First-principles data

1. Ta2Nb3Mo2 [I4mm]: r²SCAN conventional cell volume (14 atoms) 240.8 Å³, volume per atom 17.20 Å³
2. NbIr3 [Pm-3m]: HSE conventional cell volume (Z = 1) 58.60 Å³
3. Bi2Sn3Se6 [R-3m]: r²SCAN conventional cell volume (hexagonal axes, 33 atoms) 946.1 Å³
4. Ba11(CN2)2N6 [P42nm]: GGA-PBEsol conventional cell volume (46 atoms) 1048 Å³, volume per atom 22.78 Å³
5. hexagonal sodium antimonide: vdW-DF-cx conventional cell volume (8 atoms) 239.5 Å³
6. orthorhombic bismuth selenide: r²SCAN+rVV10 conventional cell volume (Z = 4) 587.4 Å³
7. AgAl7 [Cmmm]: SG4 conventional cell volume 260.1 Å³, number of atoms in the cell 16, volume per atom 16.26 Å³
8. Mg2CdO3 [P-3m1]: HSE12 conventional cell volume 62.83 Å³, number of formula units Z 1, volume per atom 10.47 Å³